Simulation summary

crystal; symmetry; case; functional; remark; result
eta-AuSn4; Ccce; -; r²SCAN; -; maximum phonon energy 17 meV
Cr1 Gd1 O6 V1; Cc; -; r2SCAN+U; -; "5d orbital population per Gd atom (occupied states) 1.0; barycentre of the filled part of the Gd 5d band referenced to the valence band edge E_v -3.75 eV; 4f orbital population per Gd atom (occupied states) 7.1; barycentre of the filled part of the Gd 4f band referenced to the valence band edge E_v -3.23 eV; 3d orbital population per Cr atom (occupied states) 3.9; barycentre of the filled part of the Cr 3d band referenced to the valence band edge E_v -3.18 eV"
Ag1 Ba1 Se3 Y1; Cmcm; yttrium on the barium site (Y_{Ba}), at the chemical potential limit most favorable to the defect; r2SCAN+rVV10 with HSE06 band edges; -; "defect formation energy of the +1 charge state for E_F at the valence band edge 0.40 eV; defect formation energy of the 0 charge state for E_F at the valence band edge 2.43 eV"
Co1 Ru7; P-6m2; -; r²SCAN; -; "cobalt phonon band centre 206 cm^-1; ruthenium phonon band centre 193 cm^-1"
F6 Mo1 Ti1; C2/m; -; r2SCAN+U; -; theoretical band gap 1.9 eV
SnV3Br8; R-3m; -; HSE06; -; max. abs. magnetic moment per V atom (within atomic spheres) 2.62 μ_B
Pb1 Si1 Sn1 Sr2; Pm; -; HSE06; -; density of electronic states g(E) within roughly 0.2 eV on either side of the Fermi level 0.297 states/eV per atom
rocksalt magnesium sulphide; Fm-3m; Mg–S antisite pair, charge: 0; r²SCAN; ends as another defect, in which an exchanged atom lies far from the site that it was given; E_f (close antisite pair) 10.52 eV